First-principles data

Co2Cu4GeO10Si (space group Cm)
functional: r2SCAN
cell volume: 413.3 Å³
number of formula units Z: 2

Al3CuNb2 (space group R-3m)
functional: MACE-MPA-0 (machine-learned potential)
cell volume (hexagonal axes, Z = 3): 276.2 Å³

half-Heusler AsLiZn
functional: PET-OMat-S+D3(BJ) (machine-learned potential)
cell volume: 200.9 Å³
number of atoms in the cell: 12

CaO8SrU2 (space group P2/m)
functional: PBEsol
cell volume: 156.3 Å³
number of atoms in the cell: 12
volume per atom: 13.02 Å³

CaCu2O8V2 (space group P-1)
functional: r²SCAN+U
cell volume: 167.2 Å³
number of formula units Z: 1
volume per atom: 12.86 Å³

Ru2ScZr (space group Fm-3m)
functional: PBEsol
cell volume (Z = 4): 261.7 Å³

O6Pb2SnZr (space group P4mm)
functional: MACE-MPA-0 (machine-learned potential)
cell volume (Z = 1): 147.1 Å³

In2AlAs3 (space group P3m1)
functional: PBEsol
cell volume: 158.2 Å³
number of formula units Z: 1

BCuPt2 (space group Cmcm)
functional: r2SCAN
cell volume: 198.4 Å³
number of atoms in the cell: 16
volume per atom: 12.40 Å³

L12 Fe3Ni (space group Pm-3m)
functional: PBE
cell volume (4 atoms): 46.70 Å³

AuScZn2 (space group Fm-3m)
functional: SevenNet-l3i5 (machine-learned potential)
cell volume: 267.1 Å³
number of formula units Z: 4

Ga2Ir3Sc (space group Cmmm)
functional: r2SCAN
cell volume (Z = 2): 175.8 Å³

AgGaSe4Si (space group I-4)
functional: r²SCAN+D3(BJ)
cell volume (Z = 2): 339.3 Å³

GeMgPdRh (space group F-43m)
functional: r2SCAN
cell volume (Z = 4): 231.7 Å³

Fe3VO6 (space group C2/c)
functional: r²SCAN+U
cell volume (Z = 8): 876.0 Å³
volume per atom: 10.95 Å³

AsB2GaN2 (space group Fmm2)
functional: r²SCAN+rVV10
cell volume (24 atoms): 294.9 Å³

BaCo4O8Sr (space group P-31m)
functional: r2SCAN
remark: not the ground state
cell volume: 204.6 Å³
number of formula units Z: 1

CdTe (space group P6_422)
functional: r2SCAN
cell volume: 187.2 Å³
number of atoms in the cell: 6

Cl2LiNa (space group P4/mmm)
functional: PBEsol
cell volume: 79.08 Å³
number of formula units Z: 1

beta-BiI (space group C2/m)
functional: r²SCAN+rVV10
cell volume (16 atoms): 648.0 Å³

NbRuTi2 (space group P4/mmm)
functional: PBEsol
cell volume: 123.4 Å³
number of formula units Z: 2
volume per atom: 15.43 Å³

AsBi2In4P (space group I-4)
functional: WC
cell volume: 517.7 Å³
number of formula units Z: 2

orthorhombic GeS
functional: LDA
cell volume: 150.9 Å³
number of atoms in the cell: 8

In2Pd3Zn (space group P4/mmm)
functional: r²SCAN+rVV10
cell volume: 96.23 Å³
number of atoms in the cell: 6
volume per atom: 16.04 Å³

C2Ge2PbSi3 (space group P3m1)
functional: PET-MAD-S 1.6 (machine-learned potential)
cell volume: 130.3 Å³
number of formula units Z: 1

C3W4 (space group R-3m)
functional: MACE-MPA-0 (machine-learned potential)
cell volume (hexagonal axes): 234.3 Å³
number of atoms in the cell: 21
volume per atom: 11.16 Å³

layered perovskite La2O7Ti2 (space group P2_1)
functional: r²SCAN+U
cell volume (44 atoms): 561.0 Å³

AlGaSeSTe (space group Cc)
functional: LDA
cell volume: 514.5 Å³
number of atoms in the cell: 20

Ag2Cl6K2Ni (space group C2/m)
functional: r²SCAN+U+rVV10
cell volume: 614.7 Å³
number of formula units Z: 2

Cl3HRb4 (space group P4/mmm)
functional: PET-MAD-S 1.6 (machine-learned potential)
cell volume: 278.1 Å³
number of atoms in the cell: 8

Au4In3 (space group I4/mmm)
functional: PET-OMat-S (machine-learned potential)
cell volume: 293.7 Å³
number of formula units Z: 2

RhSn (space group P2_1/c)
functional: r2SCAN
cell volume (16 atoms): 274.1 Å³
volume per atom: 17.13 Å³